crystal; space group; theory; result
tungsten trifluoride (WF3); No. 221; PBE0; "unit-cell volume 68.92 Å³; number of atoms in the cell 4; volume per atom 17.23 Å³"
WPd3; No. 139; EAM (force field); "unit-cell volume 125.9 Å³; number of atoms in the cell 8"
CaMg2Bi2; No. 164; HSE06+D3; "unit-cell volume 140.8 Å³; number of atoms in the cell 5"
HfTiSe2Te2; Pm; r²SCAN+D3(BJ); unit-cell volume (6 atoms) 157.4 Å³
YBiAl2O6; No. 121; rVV10+U; unit-cell volume (Z = 2) 215.4 Å³
C2H7NS; No. 9; r²SCAN+rVV10; "unit-cell volume 409.2 Å³; number of atoms in the cell 44"
Mg4RhCu; No. 97; DFT-r2SCAN; unit-cell volume (12 atoms) 214.4 Å³
YN2; No. 225; DFT-HSE06; unit-cell volume (12 atoms) 165.1 Å³
SrNiGe3; No. 107; DFT-r2SCAN; "unit-cell volume (Z = 2) 189.9 Å³; volume per atom 18.99 Å³"
YTi4Cu3O12; No. 204; DFT-PBE; "unit-cell volume 417.2 Å³; number of atoms in the cell 40"
L12 Au3Ag; Pm-3m; EAM (force field); "unit-cell volume (Z = 1) 67.21 Å³; volume per atom 16.80 Å³"
LiH3N3C3O3Cl; No. 160; OFR2; "unit-cell volume (hexagonal axes) 477.6 Å³; number of atoms in the cell 42"
AgSn2As3; Cc; DFT-PBEsol; "unit-cell volume 655.4 Å³; number of formula units Z 4"
gallium tantalate (GaTaO4); No. 65; DFT-PBEsol; "unit-cell volume 130.2 Å³; number of atoms in the cell 12"
Ni3Al5; C2/m; DFT-PBEsol; unit-cell volume (16 atoms) 208.3 Å³
hexagonal close-packed osmium; -; B3LYP; "unit-cell volume 28.74 Å³; number of atoms in the cell 2"
Ce3Zr9C8N4; Pmm2; DFT-r2SCAN; "unit-cell volume 330.0 Å³; number of formula units Z 1; volume per atom 13.75 Å³"
ilmenite-type TiSnO3; No. 148; r²SCAN+U+rVV10; unit-cell volume (hexagonal axes, 30 atoms) 457.2 Å³
S; P3221; DFT-r2SCAN; unit-cell volume (3 atoms) 80.63 Å³
ZrIrSn; No. 216; DFT-r2SCAN; unit-cell volume (12 atoms) 257.5 Å³
ZnAlBiTe; No. 160; DFT-HSE06; "unit-cell volume (hexagonal axes) 366.5 Å³; number of formula units Z 3"
Li3Ga3NbO8; No. 166; DFT-PBE; "unit-cell volume (hexagonal axes) 473.4 Å³; number of atoms in the cell 45"
Ca2Y6SbSe7; R-3m; DFT-r2SCAN; "unit-cell volume (hexagonal axes, Z = 3) 1205 Å³; volume per atom 25.10 Å³"
C16H12N2O5; P-1; r²SCAN+rVV10; unit-cell volume (70 atoms) 661.5 Å³
In4BAs3Sb2; No. 8; DFT-HSE06; "unit-cell volume 543.8 Å³; number of atoms in the cell 20; volume per atom 27.19 Å³"
Zn3In; No. 221; DFT (LDA); "unit-cell volume 63.66 Å³; number of formula units Z 1"
ordered Sn0.5Si0.5O2; No. 31; rigid-ion Morse (force field); unit-cell volume (12 atoms) 121.5 Å³
Cs5RbAu6; No. 71; DFT-r2SCAN; "unit-cell volume 919.4 Å³; number of atoms in the cell 24; volume per atom 38.31 Å³"
Ca2WO5; P21/c; r²SCAN+rVV10; unit-cell volume (32 atoms) 406.1 Å³
BaIr; No. 194; DFT-PBEsol; "unit-cell volume 288.4 Å³; number of formula units Z 4"
CsCu2Cl3; No. 63; r²SCAN+rVV10; "unit-cell volume (Z = 4) 586.8 Å³; volume per atom 24.45 Å³"
La3IrCd3; No. 148; DFT-r2SCAN; unit-cell volume (hexagonal axes, Z = 6) 1187 Å³